{"formula": "Bi4CaMg3Zn2", "sg": "C2/m", "xc": "r2SCAN+rVV10", "calculated density [g/cm3]": 6.60, "cohesive energy [eV atom⁻¹]": 2.45, "Fermi-level density of states [per eV per atom]": 0.011}
{"formula": "CuGa3Sr2Zn4", "sg": "P-4m2", "xc": "r2SCAN", "wavelength of the reflectance dip [nm]": 600, "minimum reflectance of the dip [%]": 61}
{"formula": "Cd2Pb", "sg": "Fm-3m", "xc": "PBEsol", "cell volume per atom [A^3/atom]": 27.9}
{"formula": "nickel(II) formate dihydrate (C2H6NiO6)", "sg": "P21/c", "xc": "r2SCAN+U+rVV10", "maximum spin moment within an atomic sphere [Bohr magnetons]": 1.73, "average spin splitting in the highest 1 eV of occupied states [eV]": 0.013, "avg. spin splitting (CBM to CBM + 1 eV) [eV]": 0.012, "min E(other magnetic orders) − min E(altermagnetic orders) [meV per magnetic atom]": 0.2}
{"formula": "CaCuGe2O6", "sg": "C2/c", "xc": "r2SCAN", "magnetic moment per atom [μB per atom]": 0.00}
{"formula": "AlFeMgO4", "sg": "P4122", "xc": "r2SCAN+U", "elastic stiffness C11 [GPa]": 331, "elastic stiffness C12 [GPa]": 81.3, "elastic stiffness C13 [GPa]": 150, "elastic stiffness C33 [GPa]": 254, "elastic stiffness C44 [GPa]": 126, "elastic stiffness C66 [GPa]": 56.4}
{"formula": "At2Sn(0001)", "sg": "P-3m1", "xc": "r2SCAN", "surface ionisation energy [eV]": 5.62}
{"formula": "Sr3Ta2TiO9", "sg": "P-3m1", "case": "-1.6% uniaxial strain along [11-20]", "xc": "r2SCAN", "average DOS within approximately ±0.4 eV of the Fermi level [states/eV per atom]": 0.228, "energy difference ΔE with respect to the unstrained lattice [meV atom⁻¹]": 2.452, "uniaxial stress (tension positive) [GPa]": -3.867}
{"formula": "Na2MgPb", "sg": "P63/mmc", "xc": "r2SCAN", "real permittivity ε′ at 633 nm": 8.6, "imaginary permittivity ε″ at 633 nm": 27}
{"formula": "Al5Sc", "sg": "Cmmm", "xc": "r2SCAN", "elastic stiffness C44 [GPa]": 63.3, "elastic stiffness C55 [GPa]": 72.7, "elastic stiffness C66 [GPa]": 63.2}
{"formula": "AlAs3Ga3P", "sg": "Amm2", "case": "+1.5% isotropic strain within the (001) plane", "xc": "GFN1-xTB (tight binding)", "wavenumber of the lowest-lying optical phonon at the Brillouin zone centre (negative if imaginary) [cm^-1]": 50.13}
{"formula": "Ag4P2S7", "sg": "C2/c", "case": "valence-band holes", "xc": "HSE06 with spin–orbit coupling", "Seebeck coefficient at 300 K and a carrier concentration of 1e+18 cm⁻³ [μV/K]": 598, "Seebeck coefficient at 300 K and a carrier concentration of 1e+19 cm⁻³ [μV/K]": 400, "Seebeck coefficient at 300 K and a carrier concentration of 1e+20 cm⁻³ [μV/K]": 208, "Seebeck coefficient at 300 K and a carrier concentration of 1e+21 cm⁻³ [μV/K]": 51}
{"formula": "HgMg6O7", "sg": "R-3m", "xc": "WC", "cell volume per atom [A^3/atom]": 10.2}
{"formula": "Cu2AuO4", "sg": "C2/m", "xc": "r2SCAN", "cell volume per atom [A^3/atom]": 11.4}
{"formula": "BiCaO3", "sg": "R3", "xc": "r2SCAN", "maximum longitudinal piezoelectric coefficient e33* [C m⁻²]": 1.26, "longitudinal piezoelectric d constant maximised over direction [pC/N]": 10.5, "largest shear piezoelectric modulus d [pC/N]": 19.1, "absolute value of the hydrostatic piezoelectric charge coefficient [pC/N]": 9.4, "maximum longitudinal piezoelectric voltage coefficient [mV m/N]": 60.5, "max. thickness-mode k² [%]": 5.6}
{"formula": "Pnma NdBO3(101) on Pca21 ZrO2(100)", "xc": "r2SCAN+rVV10 with HSE06 band edges", "remark": "4f levels left out", "VBM of NdBO3 relative to ZrO2 [eV]": 0.60, "CBM of NdBO3 relative to ZrO2 [eV]": 1.53}
{"formula": "Na3VO2(HIO6)·5H2O", "sg": "P-1", "xc": "r2SCAN+rVV10 shifted to the HSE06 gap", "n(0)": 1.69, "electronic dielectric constant": 2.84, "RI at 589 nm": 1.71, "birefringence in the long-wavelength limit": 0.062, "Δn at 589 nm": 0.067, "Abbe coefficient": 33}
{"formula": "H4N12P6Sr", "sg": "Fmm2", "xc": "r2SCAN shifted to the HSE06 gap", "optical absorption edge at 1 μm⁻¹ (direct transitions only) [eV]": 6.23, "theoretical absorption edge offset above Eg [eV]": 0.21, "optical absorption edge at 10 μm⁻¹ (direct transitions only) [eV]": 6.73, "direct absorption coefficient at 589 nm [per μm]": 0.00, "theoretical maximum power conversion efficiency of a 0.5 μm thick solar cell from direct absorption [%]": 0.0}
{"formula": "NaMoF6", "sg": "C2/m", "xc": "r2SCAN+U shifted to the HSE06 gap", "theoretical absorption edge offset above Eg [eV]": 0.08, "optical absorption edge at 10 μm⁻¹ (direct transitions only) [eV]": 5.66, "direct absorption coefficient at 589 nm [per μm]": 0.00, "theoretical maximum power conversion efficiency of a 0.5 μm thick solar cell from direct absorption [%]": 2.1}
{"formula": "BBaF3O", "sg": "P21/c", "case": "300 K", "xc": "r2SCAN", "lattice contribution to the thermal conductivity parallel to a [W/mK]": 1.5, "lattice contribution to the b-axis thermal conductivity [W/mK]": 1.1, "lattice thermal conductivity along [001] [W/mK]": 3.5}
{"formula": "RuSi2(1 0 0)", "sg": "Cmce", "case": "terminated by Ru over 4 Si, from the bulk band edges", "xc": "r2SCAN", "surface electron affinity χ [eV]": 3.45}
{"formula": "Au3In4Mg2Sr2Zn", "sg": "Cm", "xc": "LDA", "remark": "doubtful: it includes the strain energy of another functional's geometry", "heat of formation [eV atom⁻¹]": -0.49}
{"formula": "Ag2HfSO6", "sg": "R3", "xc": "SevenNet-l3i5 (machine-learned potential)", "wavenumber of the lowest-lying optical phonon at the Brillouin zone centre (negative if imaginary) [cm^-1]": 13.37}
{"formula": "Cr3InMn2Se8", "sg": "R-3m", "xc": "r2SCAN", "centre of gravity of the occupied Cr 3d states with respect to the top of the valence band [eV]": -2.39, "4p orbital population per Se atom (occupied states)": 4.7, "centre of gravity of the occupied Se 4p states with respect to the top of the valence band [eV]": -2.98}
{"formula": "Cl8LaTl5", "sg": "I-4", "xc": "r2SCAN+rVV10", "cell volume per atom [A^3/atom]": 28.4}
{"formula": "Hf6N5", "sg": "C2/m", "xc": "r2SCAN", "σ_abs/V for a small spherical nanoparticle in water at λ = 400–700 nm [μm²/μm³]": 18, "σ_abs/V for a small spherical nanoparticle in water at λ = 700–1350 nm [μm²/μm³]": 4.1}
{"formula": "Br12MnSc7", "sg": "R-3", "xc": "HSE06", "theoretical lowest direct bandgap [eV]": 0.36}
{"formula": "Zr3Co2Zn9", "sg": "Immm", "xc": "r2SCAN with spin–orbit coupling", "magnetic polarization J (spin only) [T]": 0.11}
{"formula": "Au5Sb", "sg": "P4/mmm", "xc": "r2SCAN", "ρλ along the worst axis [×10⁻¹⁶ Ω m²]": 15.6}
{"formula": "stannite CuGaSe4Zn2", "xc": "r2SCAN with spin–orbit coupling", "remark": "The undoped crystal's own electrons and holes change the coefficient by 10 μV/K or more up to 10¹⁸ per cm³ at 900 K, and the second set's often at heavier doping and lower temperature too. Those values hang on the gap, and on giving electrons and holes the same relaxation time. r2SCAN usually makes a gap too narrow. HSE06 gives these bands a gap of 1.73 eV", "S (undoped, τ ∝ 1/DOS, 600 K) [μV/K]": -825, "S (undoped, τ ∝ 1/DOS, 900 K) [μV/K]": -532}
{"formula": "crystalline Tc3Ag/a-Al2O3, with 4.5 interfacial O atoms per nm²", "xc": "r2SCAN", "remark": "a learned potential made the glass", "vacuum work function of the separated metal slab [eV]": 5.148, "unrelaxed work of separation [J/m²]": 1.980}
{"formula": "cubic lead selenide (111)/hexagonal boron nitride (0001) interface", "xc": "r2SCAN+rVV10", "interface separation energy [J/m²]": 0.22, "smallest cross-interface atomic separation [Å]": 3.37, "interface dipole (ID) [eV]": 0.28}